Calculated properties

formula & symmetry & functional & result \\
\hline
SrPtSb & #187 & r2SCAN+rVV10 & volume of the conventional unit cell 79.62 Å³; number of atoms in the cell 3; volume per atom 26.54 Å³ \\
CsCl-type CoTi & - & r2SCAN & volume of the conventional unit cell 26.65 Å³; number of atoms in the cell 2 \\
In$_3$Na$_2$TiO$_6$ & #12 & HSE06 & volume of the conventional unit cell (48 atoms) 723.8 Å³ \\
InGa2As2Sb & P3m1 & PET-OMAD-S (machine-learned potential) & volume of the conventional unit cell 159.1 Å³; number of formula units Z 1 \\
MgCd3Se2S2 & Cmm2 & PBEsol & volume of the conventional unit cell (16 atoms) 414.3 Å³ \\
GdPt$_3$Ga$_6$ & #187 & r2SCAN & volume of the conventional unit cell 175.6 Å³; number of formula units Z 1 \\
InN$_3$ & #166 & r2SCAN & volume of the conventional unit cell (hexagonal axes, 12 atoms) 244.6 Å³ \\
ScIn(OCN)$_2$(OH)$_4$ & #1 & HSE06 & volume of the conventional unit cell 205.6 Å³; number of formula units Z 1 \\
YZr$_2$Ge$_4$ & #71 & r2SCAN & volume of the conventional unit cell 283.0 Å³; number of atoms in the cell 14 \\
TaNb$_2$B$_6$ & #166 & HISS+SOC & volume of the conventional unit cell (hexagonal axes) 243.0 Å³; number of atoms in the cell 27 \\
ZnAsP & P3m1 & PBEsol & volume of the conventional unit cell (3 atoms) 50.89 Å³ \\
PtAu$_2$Cu$_4$ & #139 & HSE06 & volume of the conventional unit cell (14 atoms) 217.5 Å³ \\
Ni$_5$FeCo$_4$ & #123 & r2SCAN & volume of the conventional unit cell (10 atoms) 109.9 Å³ \\
delta2-MoN & - & PBE & volume of the conventional unit cell (4 atoms) 40.59 Å³ \\
PbSi$_4$Ge$_5$ & #160 & PET-OMat-S (machine-learned potential) & volume of the conventional unit cell (hexagonal axes) 716.1 Å³; number of atoms in the cell 30 \\
IrCuAl$_2$ & #186 & MACE-MPA-0 (machine-learned potential) & volume of the conventional unit cell 118.4 Å³; number of formula units Z 2 \\
HoIrSi$_3$ & #107 & r2SCAN & volume of the conventional unit cell 168.8 Å³; number of atoms in the cell 10; volume per atom 16.88 Å³ \\
Zn$_5$Te$_3$S$_2$ & #119 & r2SCAN+rVV10 & volume of the conventional unit cell 487.6 Å³; number of formula units Z 2 \\
HfPdAgAl & P-42m & PBEsol & volume of the conventional unit cell (16 atoms) 266.5 Å³; volume per atom 16.66 Å³ \\
HfNi$_2$Ge & #194 & LDA & volume of the conventional unit cell 107.8 Å³; number of atoms in the cell 8; volume per atom 13.48 Å³ \\
InGaAlP$_3$ & #44 & PBE & volume of the conventional unit cell (12 atoms) 271.1 Å³ \\
MoWSe$_4$ & #164 & PBE+D3(BJ) & volume of the conventional unit cell 237.6 Å³; number of formula units Z 2 \\
WC-type MoC & - & optB86b-vdW & volume of the conventional unit cell 20.68 Å³; number of atoms in the cell 2; volume per atom 10.34 Å³ \\
SrCoSi6 & P4/mmm & HSE06 & volume of the conventional unit cell (8 atoms) 129.2 Å³; volume per atom 16.15 Å³ \\